DFT results

Calculations on the (1 0 0) facet of monoclinic Zn5O4F2 in Cm, No. 8 with r2SCAN (remark: may be polar) yield a surface energy γ of 0.37 J/m².